Calculated properties

r2SCAN predicts that Rb3NaPu2O9 in P-3m1 has an effective hole mass parallel to the ab plane of 5.4 m_e and a hole effective mass along the c axis of 2.4 m_e.
r2SCAN+U gives CdFeF5 in C2/c a mh* (⊥ bc plane) of 0.78 m_e, a b-axis hole effective mass of 3.2 m_e and a hole effective mass along the c axis of 9.2 m_e.
r2SCAN+U predicts that Cs2NaCrO4 in P2_1 has an effective hole mass along a direction tilted 16° from the normal to the b–c plane of 9.5 m_e, an effective hole mass along a direction tilted 16° from the c axis of 17 m_e and a b-axis hole effective mass of 40 m_e.
r2SCAN+rVV10 gives GdAt3 in R-3 an effective hole mass parallel to the ab plane of 1.9 m_e and a hole effective mass along the c axis of 0.47 m_e.
r2SCAN predicts that Li2TlAgCl6 in R3 has an effective hole mass parallel to the ab plane of 6.3 m_e and a hole effective mass along the c axis of 3.6 m_e.
r2SCAN+rVV10 predicts that Na2AgInBr6 in R3 has an effective hole mass parallel to the ab plane of 3.0 m_e and a hole effective mass along the c axis of 1.7 m_e.
r2SCAN+U predicts that CaCoPoO5 in C2/c has an effective mass of holes at 11° to the a-axis of 16 m_e and a b-axis hole effective mass of 22 m_e.
r2SCAN+U predicts that CoV(PO4)2 in P2_1/m has a b-axis hole effective mass of 2.4 m_e, a hole mass along the a-axis of 4.2 m_e and a hole effective mass mh* normal to the (001) plane of 22 m_e.
r2SCAN predicts that Ca2PbSnS4 in P2/m has a hole effective mass mh* normal to the (001) plane of 0.31 m_e, a hole mass along the a-axis of 0.43 m_e and a b-axis hole effective mass of 0.43 m_e.
r2SCAN predicts that Ca2PaScP4 in P2/m has a mh* along [101] of 0.35 m_e, a b-axis hole effective mass of 0.82 m_e and a m*h (2° off [10−1]) of 5.1 m_e.
r2SCAN+U predicts that U2O2Cl5 in Cmmm has a b-axis hole effective mass of 1.9 m_e and a hole mass along the a-axis of 4.9 m_e.
r2SCAN+rVV10 predicts that BaMg2Bi2 in I4/mmm has an effective hole mass parallel to the ab plane of 1.8 m_e and a hole effective mass along the c axis of 0.11 m_e.
r2SCAN+U gives TlUBr5 in C2/c a b-axis hole effective mass of 9.5 m_e, a hole mass along the a-axis of 13 m_e and a hole effective mass mh* normal to the (001) plane of 49 m_e.
r2SCAN predicts that BaZn2(BO3)2 in P2_12_12_1 has a hole mass along the a-axis of 9.3 m_e, a hole effective mass along the c axis of 27 m_e and a b-axis hole effective mass of 39 m_e.
r2SCAN+rVV10 predicts that C6H5AsN2S2 in P-1 has a m*h (19° off [1−1−1]) of 1.7 m_e, a m*h (24° off [111]) of 1.7 m_e and a m*h (9° off [01−1]) of 7.6 m_e.
r2SCAN+U predicts that Mn2FeAlO6 in P1 has a m*h (25° off [01−1]) of 0.93 m_e, a m*h (2° off [011]) of 4.5 m_e and a m*h (23° off [10−1]) of 6.0 m_e.